First-principles data

1. hcp Gd in P63/mmc: rev-vdW-DF2 spin magnetic moment of Gd 7.21 μB [measured: ordered moment 6.44 μB (single crystal, for Gd, local 4f moment by spin density integration, below saturation at unstated measurement temperature, excludes conduction electron polarization, polarized neutron diffraction)]